Calculated properties

molybdenum tetraboride (MoB4) (P6_3/mmc) | SevenNet-l3i5 (machine-learned potential) | volume of the unit cell: 83.49 Å³ | number of formula units Z: 2
lithium tetrasilicate (Li2Si4O9) (C2/c) | DFT (r2SCAN) | volume of the unit cell (Z = 4): 735.6 Å³ | volume per atom: 12.26 Å³
InGaAlSb3 (P3m1) | PET-OMat-S (machine-learned potential) | unit cell volume: 193.4 Å³ | number of atoms in the cell: 6
Ag2HgSnSe2S2 (P1) | r²SCAN+rVV10 | conventional cell volume: 203.8 Å³ | number of atoms in the cell: 8 | volume per atom: 25.47 Å³
CoNi4Si10 (C2/m) | vdW-DF2 | conventional cell volume: 433.7 Å³ | number of formula units Z: 2
Mo3Ga3B (Imm2) | DFT (r2SCAN) | unit cell volume (14 atoms): 193.6 Å³ | volume per atom: 13.83 Å³
Mg4Pt3AuGa2 (C2) | PET-OMat-S (machine-learned potential) | conventional cell volume: 364.0 Å³ | number of formula units Z: 2 | volume per atom: 18.20 Å³
PtCu (C2/m) | DFT (r2SCAN) | volume of the conventional unit cell (12 atoms): 162.7 Å³
Zr4GeSi (I422) | HISS | conventional cell volume: 234.3 Å³ | number of atoms in the cell: 12
KO3Br (R3m) | PET-OMat-S (machine-learned potential) (remark: doubtful: it relaxed to a cell whose proportions differ from the given one's by over 8%) | volume of the unit cell (hexagonal axes): 283.9 Å³ | number of atoms in the cell: 15 | volume per atom: 18.93 Å³
ZnTa2N4 (Fd-3m) | DFT (r2SCAN) | unit cell volume (Z = 8): 664.7 Å³
strontium stannate (SrSnO3) (Imma) | DFT (PBE) | volume of the unit cell (Z = 4): 273.8 Å³
Sr2RuH6 (Fm-3m) | r²SCAN+rVV10 | conventional cell volume (Z = 4): 431.3 Å³
In3AlAs2P2 (Cmm2) | PET-OMAD-S (machine-learned potential) | conventional cell volume: 405.7 Å³ | number of atoms in the cell: 16 | volume per atom: 25.36 Å³
Hg5Se2Te3 (I-4m2) | DFT (r2SCAN) | unit cell volume: 663.4 Å³ | number of formula units Z: 2 | volume per atom: 33.17 Å³
CaBe2P2 (P-3m1) | hybrid DFT (HSE06) | cell volume: 79.68 Å³ | number of atoms in the cell: 5
In2Ga2PSbAs2 (C2) | PET-MAD-S 1.6+D3(BJ) (machine-learned potential) | unit cell volume: 412.5 Å³ | number of formula units Z: 2
dicopper tin trisulfide (Cu2SnS3) (Imm2) | hybrid DFT (HSE06) | unit-cell volume: 244.2 Å³ | number of formula units Z: 2 | volume per atom: 20.35 Å³
LiBa2AgAs2 (P-6m2) | r²SCAN+rVV10 | volume of the conventional unit cell: 162.8 Å³ | number of atoms in the cell: 6
Hf3Ru3BiAsP (P-6) | DFT (PBEsol) | unit cell volume (9 atoms): 149.9 Å³ | volume per atom: 16.66 Å³
K2LiOsO6 (Fmm2) | DFT (r2SCAN) | cell volume V: 527.2 Å³ | number of atoms in the cell: 40
gallium antimonate (GaSbO4) (Cmmm) | DFT (r2SCAN) | unit cell volume (Z = 2): 129.2 Å³ | volume per atom: 10.77 Å³
BaTiOF4 (Pbcm) | DFT (r2SCAN) | unit cell volume: 391.7 Å³ | number of formula units Z: 4 | volume per atom: 13.99 Å³
Pd2CrSe4 (P4_122) | DFT (r2SCAN) | cell volume: 581.0 Å³ | number of atoms in the cell: 28